Within r²SCAN+D3(BJ), PSb2Te3 (Cm, monoclinic) is found to have a length of lattice vector a of 49.08 angstrom, a b of 4.138 angstrom, a c of 7.201 angstrom, a theoretical density of 6.027 g/cm3, an average nearest-neighbor distance of 2.776 angstrom and a lattice parameter β (conventional cell) of 97.88 degrees.

Within DD-r²SCANH, iron trialuminide (P4_2/mnm, tetragonal) is found to have a calculated E_g of 0.48 eV.